{"compound": "Ni₄Al", "space_group": "I4/m", "system": "compare: mixture", "method": "LDA against the same mixture relaxed again", "LDA energy relative to the mixture of competing phases [meV atom⁻¹]": 25}